Computed values

formula	symmetry	system	experimental value	functional	remark	result
Mg2WO5	Cmcm	temperature: 300, carriers: holes, doping: 19	-	r²SCAN	-	hole drift mobility along the second-best axis at room temperature from AMSET 8 cm²/Vs; relative contribution of polar optical phonons to hole scattering in the pure crystal at room temperature 99 %; polar optical phonon scattering rate of holes in the pure crystal at room temperature 139.8 per ps; μp from AMSET at room temperature and 10¹⁹ holes/cm³ 8 cm²/Vs; σ (p = 10¹⁹ cm⁻³, 300 K, AMSET) 13 S/cm; AMSET best-axis power factor S²σ at optimal hole doping at room temperature 9.2 μW/(cm K²)
L12 VRh₃	-	-	-	TPSS	-	formation energy from the elements -0.4 eV/atom
hexagonal V₄C₂SbS	P6̄m2	-	-	r²SCAN	-	average Bader charge of V 1.35 e; average Bader charge of C -1.80 e; average Bader charge of Sb -0.65 e; average Bader charge of S -1.16 e
non-crystalline Ge₀.₁₈Sb₀.₁₉Te₀.₆₃	-	-	-	r2SCAN+rVV10	a learned potential made the glass; its conductivities tend to be high	glass-limit thermal conductivity at room temperature from Cahill's formula 0.25 W/m·K; Cahill minimum lattice thermal conductivity κ_min at high temperature 0.25 W/m·K; compressional wave velocity 2.31 km/s; transverse sound speed cT 1.22 km/s
orthorhombic La₂AgZn₅	Cmcm	-	-	r²SCAN	-	Zn–Zn nearest-neighbor distance 2.53 angstrom; shortest Ag–Zn distance 2.63 angstrom; shortest La–Zn distance 3.17 angstrom
cubic RhZr₆Br₁₅	Im3̄m	-	-	r2SCAN+SOC	-	spin-orbit split-off energy 0.13 eV; valence-band spin-splitting energy 0.00 meV; VB spin-splitting coefficient α 0.00 eV Å; ΔSO (conduction band) 0.018 eV; conduction-band spin splitting 0.00 meV
fcc Au(111)/cubic CeO₂(111)	-	-	-	r2SCAN+rVV10 with HSE06 band edges	this method failed a lab check: a barrier's change between two metals on one substrate	n-type Schottky barrier height 0.810 eV; p-type Schottky barrier height 2.67 eV
trigonal BaIrRhO₆	P312	-	-	HISS+SOC	-	mean atomic volume 15 Å³/atom
monoclinic Na₄SnO₃	Cc	hole-type charge carriers	-	HSE06+SOC	-	Seebeck coefficient (1e+18 cm⁻³ doping, 900 K) 737 μV/K; Seebeck coefficient (1e+19 cm⁻³ doping, 900 K) 538 μV/K; Seebeck coefficient (1e+20 cm⁻³ doping, 900 K) 341 μV/K; Seebeck coefficient (1e+21 cm⁻³ doping, 900 K) 146 μV/K
orthorhombic InGa₂N₃	Cmc2₁	-	-	r2SCAN+rVV10	-	theoretical band gap 1.4 eV
trigonal Zr₃MnOs₂	P3̄m1	-	-	r²SCAN	-	ρ_calc 10.96 g/cm^3; energy above the lowest-energy combination of other phases 48 meV/atom; E_coh 6.50 eV/atom; density of states at the Fermi energy 0.58 per eV per atom
tetragonal Ca₄CoCuAg₂N₂	I4/mmm	fixed Sr₄CoCuAg₂N₂ cell	-	GGA-PBEsol	-	minimum optical phonon frequency ω_min at the Γ point (imaginary modes negative) 13.76 cm-1
cubic Ga₃Ge	Pm3̄m	-	-	r²SCAN	-	interband part of Im ε(ω) at a photon energy of 3 eV 6.9; interband part of Im ε(ω) at a photon energy of 5 eV 1.3
non-crystalline Si₀.₈₄Mg₀.₁P₀.₀₆O₁.₉₃	-	-	-	r2SCAN+rVV10	a learned potential made the glass	glass-limit thermal conductivity at room temperature from Cahill's formula 1.0 W/m·K; Cahill minimum lattice thermal conductivity κ_min at high temperature 1.2 W/m·K; compressional wave velocity 5.62 km/s; transverse sound speed cT 3.36 km/s
monoclinic MgCu₂SiS₂Se₂	C2	-	-	WC	-	CBM effective mass 0.17 m0
chalcopyrite copper indium sulfide	I4̄2d	(001) slab, top layer a half layer of CuIn, then 2 S, from the bulk band edges	CuInS2 (chalcopyrite, I-42d): surface electron affinity = 4.04 eV	HSE06	-	CBM depth below vacuum 3.7 eV
monoclinic Sr₄LaFe₄CrO₁₅	Cm	-	-	r2SCAN+U	-	electron density-of-states effective mass 3.5 m0; 300 K effective density of conduction-band states NC 1.7e+20 cm⁻³; splitting between the lowest CB and the next like-spin CB 0.11 eV; effective hole mass 5.9 m0; density-of-states mass md* for holes 7.6 m0; valence band effective density of states Nv at room temperature 5.2e+20 cm⁻³
amorphous La41Si40Zr19 oxide	-	-	-	r2SCAN+rVV10	a learned potential made the glass	glass-limit thermal conductivity at room temperature from Cahill's formula 0.89 W/m·K; Cahill minimum lattice thermal conductivity κ_min at high temperature 0.99 W/m·K; compressional wave velocity 5.10 km/s; transverse sound speed cT 2.65 km/s
Li3PrSb2	P-3m1	holes	-	HSE06	-	peak τ-scaled power factor σS²/τ at room temperature 5.3 ×10¹⁰ W/(m K² s); peak τ-scaled power factor σS²/τ at 600 K 19 ×10¹⁰ W/(m K² s); peak τ-scaled power factor σS²/τ at 900 K 40 ×10¹⁰ W/(m K² s)
monoclinic Ba₃Ga₁₀GeO₂₀	C2/m	-	-	r²SCAN	-	elastic tensor component C11 175 GPa; elastic tensor component C12 83.0 GPa; elastic tensor component C13 82.9 GPa; elastic tensor component C22 199 GPa; elastic tensor component C23 99.2 GPa; elastic tensor component C33 197 GPa
arsenopyrite-type RhP2	P21/c	-	-	r²SCAN	-	theoretical direct-gap volume deformation potential aV -0.73 eV; bulk modulus 180 GPa
tetragonal CuGa₅Se₈	P4̄2m	T = 600 K	-	r²SCAN	-	median mean free path Λ of thermal energy carriers 45 nm; median group velocity of heat-carrying phonons 2.0 km/s; median heat-carrier lifetime 20 ps
monoclinic CsTlHgTe₂	P2/c	-	-	r2SCAN+rVV10	-	theoretical smallest direct band-gap energy Eg,dir 1.33 eV; bandgap calculated with spin–orbit coupling (SOC) 1.14 eV
orthorhombic Sc₃WO₇	C222₁	(011) slab, top layer 2.5 O (out of 3 O), then 2 O and, on the other side, top layer 0.5 O (out of 3 O), then 3 O and 2 O	-	r2SCAN+U	-	average surface energy of the two slab faces 0.78 J/m^2; energy of filled surface states above the top of the valence band 0.37 eV; directionally averaged mean tensile surface stress f 3.3 N/m